DFT results

Task: estimate the r2SCAN+rVV10 result for Si2N2ICl (space group No. 7).
Answer: net moment 0.00 μB/formula unit

Q: What does DFT-PBE give for ErRhAl (space group No. 62) (remark: 4f moments left out)?
A: The magnetic moment is 0.00 μB per formula unit.

Task: estimate the DFT-HSE06 result for Co5Cu2 (space group No. 71) (remark: another spin order may be lower).
Answer: magnetic moment per formula unit 9.62 μB

Task: estimate the DFT-r2SCAN result for VWN2 (space group No. 160).
Answer: magnetic moment 0.00 μB per formula unit

Q: What does DFT-r2SCAN give for Cu3Mg2SbO6 (space group No. 12)?
A: The total magnetic moment is 0.00 μB per formula unit.

Q: What does r2SCAN+U give for YFe2O4 (space group P2/m)?
A: The magnetic moment is 0.00 μB per formula unit.

Task: estimate the DFT-r2SCAN result for HfCu2P2 (space group No. 164).
Answer: total magnetic moment 0.00 μB per formula unit

Q: What does PBE+U give for Gd5Co6In11 (space group Cmmm) (remark: another spin order may be lower)?
A: The net moment per formula unit is 33.59 μB.

Q: What does r2SCANh give for rutile TiO2 (space group P42/mnm)?
A: The magnetic moment is 0.00 μB per formula unit.

Q: What does r2SCAN+rVV10 give for SrCo2Sb2 (space group No. 139)?
A: The magnetic moment is 1.88 μB per formula unit.

Q: What does DFT-r2SCAN give for CuRuO2 (space group No. 166)?
A: The total magnetic moment is 1.0 μB per formula unit.

Task: estimate the DFT-r2SCAN result for NbVCo (space group No. 38).
Answer: net magnetic moment 0.00 μB/formula unit

Q: What does DFT-r2SCAN give for Ti2Mo5S13 (space group R3)?
A: The magnetic moment per formula unit is 0.00 μB.

Task: estimate the PBE+U result for BaLu2MnF10 (space group No. 139) (remark: another spin order may be lower).
Answer: net moment per formula unit 5.00 μB

Q: What does DFT-r2SCAN give for Fe3Ni (space group No. 166)?
A: The magnetic moment is 9.06 μB/formula unit.

Q: What does DFT-r2SCAN give for Ba5Sn4O13 (space group No. 123)?
A: The magnetic moment is 0.00 μB per formula unit.